Computed values

PBEsol on HSE06 bands + SOC run on 1T-zirconium(IV) selenide, holes finished: drift mobility at 300 K = 79 cm²/(V s), weighted mobility at 300 K = 38 cm²/(V s), diffusion coefficient at 300 K = 2.0 cm²/s, momentum relaxation time at 300 K = 21 fs, acoustic branches share of resistance to nearest 5 percent = 5, conductivity mass at 300 K = 0.46 m_e